Simulation summary

rhombohedral Nb2Ru3Si2 (space group R3m) by DFT-r2SCAN -> energy above the ground-state hull 45 meV/atom, crystal binding energy relative to isolated atoms 6.47 eV/atom, ρ_calc 8.44 g/cm^3
distorted trirutile CrTa2O6 by r2SCAN+U -> energy above the ground-state hull 22 meV/atom, ρ_calc 8.10 g/cm^3, energy of formation including the spin-orbit interaction -2.909 eV/atom
double perovskite Ca2LaNbO6 by DFT-r2SCAN -> energy above the ground-state hull 68 meV/atom, crystal binding energy relative to isolated atoms 6.46 eV/atom, ρ_calc 4.86 g/cm^3
Sr9Sn3O2 (space group P-3m1) by DFT-r2SCAN -> energy above the ground-state hull 49 meV/atom, crystal binding energy relative to isolated atoms 3.58 eV/atom, ρ_calc 4.57 g/cm^3, energy of formation including the spin-orbit interaction -1.325 eV/atom